Calculated properties

| Crystal | Space group | Method | Result |
|---|---|---|---|
| L12 Ti3Al | Pm-3m | r2SCAN | ⟨q_Bader⟩(Ti) 0.45 e; ⟨q_Bader⟩(Al) -1.36 e |
| Ba5Ca4Mg2 | Pbam | r2SCAN | ⟨q_Bader⟩(Ba) 0.71 e; ⟨q_Bader⟩(Ca) -0.16 e; ⟨q_Bader⟩(Mg) -1.44 e |
| Au6Sn12Ge | R-3 | r2SCAN | ⟨q_Bader⟩(Au) -0.99 e; ⟨q_Bader⟩(Sn) 0.52 e; ⟨q_Bader⟩(Ge) -0.34 e |
| C5H12ClN | P21/c | r2SCAN+rVV10 | ⟨q_Bader⟩(C) 0.24 e; ⟨q_Bader⟩(H) 0.07 e; ⟨q_Bader⟩(N) -1.29 e; ⟨q_Bader⟩(Cl) -0.73 e |
| ThAl2 | Fd-3m | r2SCAN | ⟨q_Bader⟩(Th) 1.00 e; ⟨q_Bader⟩(Al) -0.50 e |
| BaCa2Zn2Ge2 | R-3m | r2SCAN | ⟨q_Bader⟩(Ba) 1.22 e; ⟨q_Bader⟩(Ca) 1.24 e; ⟨q_Bader⟩(Zn) -0.42 e; ⟨q_Bader⟩(Ge) -1.43 e |
| Mo2TeSeS2 | P3m1 | r2SCAN+rVV10 | ⟨q_Bader⟩(Mo) 1.08 e; ⟨q_Bader⟩(Te) -0.26 e; ⟨q_Bader⟩(Se) -0.53 e; ⟨q_Bader⟩(S) -0.69 e |
| ScMo2 | P63/mmc | r2SCAN | ⟨q_Bader⟩(Sc) 1.51 e; ⟨q_Bader⟩(Mo) -0.75 e |
| RbBS2O8 | P4/ncc | r2SCAN | ⟨q_Bader⟩(Rb) 0.93 e; ⟨q_Bader⟩(B) 2.45 e; ⟨q_Bader⟩(S) 4.06 e; ⟨q_Bader⟩(O) -1.44 e |
| Rb2K6Au2O | P-31m | r2SCAN | ⟨q_Bader⟩(Rb) -0.17 e; ⟨q_Bader⟩(K) 0.69 e; ⟨q_Bader⟩(Au) -1.16 e; ⟨q_Bader⟩(O) -1.52 e |
| Ti8C3N4 | C2/m | r2SCAN | ⟨q_Bader⟩(Ti) 1.65 e; ⟨q_Bader⟩(C) -1.99 e; ⟨q_Bader⟩(N) -1.82 e |
| ScHfIr | Pnma | r2SCAN | ⟨q_Bader⟩(Sc) 1.54 e; ⟨q_Bader⟩(Hf) 1.39 e; ⟨q_Bader⟩(Ir) -2.93 e |
| EuSn2P2 | R-3m | r2SCAN+rVV10 | ⟨q_Bader⟩(Eu) 1.36 e; ⟨q_Bader⟩(Sn) 0.61 e; ⟨q_Bader⟩(P) -1.29 e |
| Sr3In2Ge4 | C2/m | r2SCAN | ⟨q_Bader⟩(Sr) 1.36 e; ⟨q_Bader⟩(In) 0.10 e; ⟨q_Bader⟩(Ge) -1.07 e |
| LaZnIn3 | I4mm | r2SCAN | ⟨q_Bader⟩(La) 1.44 e; ⟨q_Bader⟩(Zn) -0.35 e; ⟨q_Bader⟩(In) -0.36 e |
| elpasolite Rb2KBiF6 | - | r2SCAN | ⟨q_Bader⟩(Rb) 0.93 e; ⟨q_Bader⟩(K) 0.88 e; ⟨q_Bader⟩(Bi) 2.20 e; ⟨q_Bader⟩(F) -0.82 e |